NiAs-type BaO in P63/mmc by rigid-ion Morse (force field) → unit-cell volume 83.54 Å³, number of formula units Z 2
RuRhCr$_{2}$P$_{4}$ in Pm, No. 6 by r2SCAN (remark: not the ground state; doubtful: it relaxed to a cell whose proportions differ from the given one's by over 8%) → unit-cell volume (Z = 1) 108.4 Å³
CdIn$_{2}$SiP$_{4}$ in I$\bar{4}$2m, No. 121 by r²SCAN+rVV10 → unit-cell volume (16 atoms) 371.4 Å³, volume per atom 23.21 Å³
CdIn$_{2}$SnP$_{4}$ in I$\bar{4}$2m, No. 121 by r²SCAN+rVV10 → unit-cell volume (16 atoms) 405.6 Å³, volume per atom 25.35 Å³
TiAs in Fm$\bar{3}$m, No. 225 by r2SCAN → unit-cell volume 139.0 Å³, number of formula units Z 4
Ca$_{3}$ZnO in Pm$\bar{3}$m, No. 221 by r2SCAN → unit-cell volume 110.8 Å³, number of formula units Z 1
alpha-YSF by rev-vdW-DF2 → unit-cell volume (6 atoms) 96.60 Å³, volume per atom 16.10 Å³
Au$_{2}$In$_{2}$Sb in P$\bar{3}$m1, No. 164 by HSE06 → unit-cell volume (Z = 1) 120.8 Å³
BaCaFe$_{2}$O$_{5}$ in P4/m, No. 83 by r2SCAN → unit-cell volume 240.7 Å³, number of atoms in the cell 18, volume per atom 13.37 Å³
HfTiNb$_{2}$Ge$_{2}$ in I4mm, No. 107 by r²SCAN+SOC → unit-cell volume 211.5 Å³, number of formula units Z 2, volume per atom 17.63 Å³
CdMn$_{2}$O$_{4}$ in I4$_{1}$/amd, No. 141 by r2SCAN → unit-cell volume 333.5 Å³, number of atoms in the cell 28, volume per atom 11.91 Å³
ScHf$_{4}$TaO$_{12}$ in Cmm2, No. 35 by HSE06 → unit-cell volume (36 atoms) 444.6 Å³, volume per atom 12.35 Å³
Cu5Si2S7 in C2 by PBE → unit-cell volume (28 atoms) 506.5 Å³, volume per atom 18.09 Å³
Y$_{3}$Sc$_{3}$RhSi$_{2}$ in P$\bar{6}$2m, No. 189 by PET-OMAD-S (machine-learned potential) → unit-cell volume 195.6 Å³, number of formula units Z 1, volume per atom 21.74 Å³
InGaAsSb in R3m, No. 160 by LAK → unit-cell volume (hexagonal axes, 12 atoms) 364.4 Å³, volume per atom 30.37 Å³
Ni$_{2}$Rh$_{2}$Pt in I4/mmm, No. 139 by r2SCAN → unit-cell volume (Z = 2) 129.5 Å³
CuC6 in P6/mmm by PBEsol → unit-cell volume 61.86 Å³, number of formula units Z 1, volume per atom 8.838 Å³
ordered PbTe$_{0.75}$S$_{0.25}$ in Pm$\bar{3}$m, No. 221 by LDA → unit-cell volume (8 atoms) 245.0 Å³
ScZr$_{3}$Fe$_{2}$Ru$_{2}$Sn$_{4}$ in Pm, No. 6 by r2SCAN → unit-cell volume (Z = 1) 231.8 Å³
Cs$_{2}$NiP$_{2}$ in Cmcm, No. 63 by r²SCAN+rVV10 → unit-cell volume 582.6 Å³, number of atoms in the cell 20
Ca$_{7}$Ti$_{3}$Ta$_{5}$N$_{15}$ in P2/m, No. 10 by r2SCAN → unit-cell volume 703.8 Å³, number of formula units Z 2
A15 V3Sb in Pm-3n by PET-OMat-S (machine-learned potential) → unit-cell volume (8 atoms) 120.1 Å³
PdAg$_{3}$Sn$_{4}$ in P2/m, No. 10 by vdW-DF2 → unit-cell volume 215.8 Å³, number of formula units Z 1
CsRhTe2 in R-3m by r2SCAN → unit-cell volume (hexagonal axes, Z = 3) 373.3 Å³